We ran r²SCAN on elpasolite-type Cs₂KBiBr₆ and found that its unit cell volume (40 atoms) is 1683 Å³ and its volume per atom is 42.08 Å³.
When reidite-type hafnium silicate is calculated with CHGNet 0.3.0 (machine-learned potential), the unit cell volume is 237.3 Å³, the number of formula units Z is 4 and the volume per atom is 9.889 Å³.
When Hf₃SeS₄Te (P1) is calculated with HSE06+D3, the cell volume is 225.2 Å³ and the number of atoms in the cell is 9.
We ran r2SCAN+U on Zn₂NiSeO₆ (R3) and found that its unit-cell volume (hexagonal axes) is 295.2 Å³ and its number of atoms in the cell is 30.
When cubic double perovskite Ba₂YBiO₆ is calculated with PBEsol, the unit-cell volume is 628.7 Å³ and the number of formula units Z is 4.
When YMg2Pd9 (P4/mmm) is calculated with r²SCAN, the unit cell volume is 190.6 Å³, the number of formula units Z is 1 and the volume per atom is 15.88 Å³.
When Ba₂Zn₂Sn₃ (Cmcm) is calculated with r²SCAN, the unit-cell volume (28 atoms) is 822.9 Å³.
When BeCd5Te6 (R3) is calculated with PBEsol, the unit-cell volume (hexagonal axes, 36 atoms) is 1142 Å³.
We ran r²SCAN on Pb₃P₂Se₆ (P3̄) and found that its unit cell volume is 317.7 Å³ and its number of atoms in the cell is 11.
When CeReFeB₆ (Imm2) is calculated with r²SCAN, the cell volume is 171.2 Å³ and the number of formula units Z is 2.
We ran GFN1-xTB (tight binding) on PbSi₆C₃Ge₄ (R3m) and found that its unit cell volume (hexagonal axes, 42 atoms) is 777.0 Å³.
We ran r2SCAN+U on manganese(III) fluoride (MnF₃) (P2₁/c) and found that its volume of the unit cell (16 atoms) is 207.5 Å³.
When LiCuBeSe2 (P-4m2) is calculated with r²SCAN, the volume of the unit cell (Z = 1) is 82.50 Å³.
We ran r²SCAN on GdMnB₄ (Cmmm) and found that its unit cell volume (24 atoms) is 236.4 Å³ and its volume per atom is 9.850 Å³.
When ordered MgS₀.₅Se₀.₅ (P3m1) is calculated with PBEsol, the unit cell volume is 97.12 Å³ and the number of atoms in the cell is 4.
We ran PBE+D3(BJ) on In₂Ga₂Se₃Te (P3m1) and found that its unit cell volume is 224.0 Å³, its number of formula units Z is 1 and its volume per atom is 28.01 Å³.
When Zr6CN5 (C2/m) is calculated with r²SCAN, the unit cell volume is 293.8 Å³ and the number of formula units Z is 2.
We ran r²SCAN on Cs₂MgCdSb₂ (P4̄m2) and found that its volume of the unit cell is 221.0 Å³ and its number of formula units Z is 1.
When Hg2Mn3VO8 (P-1) is calculated with PBE+U, the cell volume V (14 atoms) is 181.6 Å³ and the volume per atom is 12.97 Å³.
We ran r²SCAN on Ti₅Ga₃O (P6₃/mcm) and found that its unit cell volume is 259.7 Å³ and its number of atoms in the cell is 18.
When ZrTa₂W₃ (P2/m) is calculated with PBEsol, the volume of the unit cell (Z = 1) is 101.8 Å³.
When Cu2SnSiP4 (Fmm2) is calculated with PBEsol, the unit cell volume is 608.8 Å³ and the number of formula units Z is 4.
When BaPt₃P₂ (C2/m) is calculated with r²SCAN, the unit cell volume (Z = 2) is 243.2 Å³.
We ran PBEsol on VPt₃ (Pmmn) and found that its volume of the conventional unit cell is 115.3 Å³ and its number of atoms in the cell is 8.